## Lu2InGaSe6 (space group P-3m1)
optB88-vdW results
remark: doubtful: the cell isn't fully relaxed
cell volume V: 287.8 Å³
number of formula units Z: 1
volume per atom: 28.78 Å³

## Al₄Cu₂Fe (space group I4/mmm, #139)
PET-OMat-S (machine-learned potential) results
cell volume V: 197.6 Å³
number of atoms in the cell: 14

## tantalum oxyphosphate (space group P2₁, #4)
r2SCAN results
cell volume V (28 atoms): 357.6 Å³

## VTeSe (space group P2/m, #10)
HSE06+D3(BJ) results
cell volume V: 127.9 Å³
number of atoms in the cell: 6

## GaZn₆Ru₂ (space group C2/m, #12)
r2SCAN results
cell volume V: 247.5 Å³
number of formula units Z: 2

## InYOSe (space group Pmm2, #25)
MACE-MPA-0 (machine-learned potential) results
cell volume V (Z = 1): 117.0 Å³
volume per atom: 29.25 Å³

## Co₄Ca₃Si₄ (space group I4̄3m, #217)
r2SCAN results
cell volume V: 355.7 Å³
number of atoms in the cell: 22

## Al₅Co (space group P4/mmm, #123)
r2SCAN results
cell volume V: 86.32 Å³
number of atoms in the cell: 6

## AuLaTe₂ (space group C2/m, #12)
r2SCAN results
cell volume V: 279.7 Å³
number of atoms in the cell: 8

## CdMgTe₂ (space group P3m1, #156)
PBEsol results
cell volume V: 134.4 Å³
number of atoms in the cell: 4

## Ga₂In₂PAs₃ (space group Pm, #6)
PBEsol results
cell volume V: 196.6 Å³
number of formula units Z: 1

## CrCaO₃ (space group Pnma, #62)
r²SCAN+U results
cell volume V: 209.8 Å³
number of formula units Z: 4

## Ga₄CdAs₂Se₄ (space group C222, #21)
r²SCAN+rVV10 results
cell volume V: 537.9 Å³
number of atoms in the cell: 22

## NpGaNaO₅ (space group C2/c, #15)
r²SCAN+U results
cell volume V: 457.0 Å³
number of formula units Z: 4

## Ni6Al5Si (space group Cmmm)
PBEsol results
cell volume V: 277.3 Å³
number of atoms in the cell: 24

## AlP₂N₃ (space group C2/m, #12)
LDA results
cell volume V (24 atoms): 280.8 Å³

## tetragonal Fe2As (space group P4/nmm)
PET-OMat-S (machine-learned potential) results
cell volume V (Z = 2): 80.17 Å³
volume per atom: 13.36 Å³

## titanium orthosilicate (space group P2, #3)
LDA+U results
cell volume V (18 atoms): 294.8 Å³

## Ba2IrN2 (space group I4/mmm)
r2SCAN results
cell volume V (Z = 2): 225.6 Å³

## selenium dioxide (space group Pmc2₁, #26)
PBE+D3 results
cell volume V (12 atoms): 184.4 Å³

## Zn3Al2Te6 (space group R3)
PET-OMat-S (machine-learned potential) results
cell volume V (hexagonal axes): 1031 Å³
number of formula units Z: 3

## AgCsF₂ (space group P4/mmm, #123)
PET-MAD-S 1.6 (machine-learned potential) results
cell volume V: 84.90 Å³
number of formula units Z: 1

## Ba₆STeSe₄ (space group C2/m, #12)
PBEsol results
cell volume V: 854.4 Å³
number of formula units Z: 2

## vacancy-ordered double perovskite potassium hexaiodoplatinate (space group Fm3̄m, #225)
PET-OMat-S (machine-learned potential) results
cell volume V (36 atoms): 1484 Å³